Calculations on Ca2MnAlO5 in Ima2 (temperature: 1000) with self-consistent phonons (a learned potential corrected by r2SCAN, on DFT's structure as the potential relaxed it when warm) yield a SCPH phonon entropy S_ph(1000 K) from an ML potential with an r²SCAN correction of 405.9 J/(mol K), a dynamical stabilization temperature (SCPH, r2SCAN-corrected potential) of 0.0 K and an anharmonicity score at 1000 K for classical nuclei from SCPH with an r²SCAN-corrected ML potential of 0.38. Calculations on SrNiAl₄ in Pmma, no. 51 with r2SCAN yield a ΔE_hull of 15 meV/atom, a cohesive energy of 3.89 eV per atom, a density of states at the Fermi level of 0.27 per eV per atom, a bare electronic specific heat coefficient γ of 3.90 mJ/(mol K²) and a density of 3.69 g/cm3. Calculations on La₆AlBi in P4/mmm, no. 123 with r2SCAN yield a ΔE_hull of 62 meV/atom, a cohesive energy of 4.09 eV per atom, a density of states at the Fermi level of 1.39 per eV per atom, a bare electronic specific heat coefficient γ of 26.32 mJ/(mol K²), a density of 6.96 g/cm3 and a formation energy with SOC of -0.400 eV per atom. With PBEsol+DMFT, we obtain for TiIrPtAu in Pmmm, no. 47 (same cell size and shape as TiIrPtNi) a Sommerfeld constant of 2.608 mJ/(mol K²).